{"formula": "tetragonal Sr₂Ge₃Al₅", "sg": "P4̄m2", "xc": "PBEsol", "formation energy [eV/atom]": -0.25}
{"formula": "triclinic RaSr₃Co₄O₁₂", "sg": "P1", "xc": "r²SCAN+U", "volume [Å³/atom]": 12.7}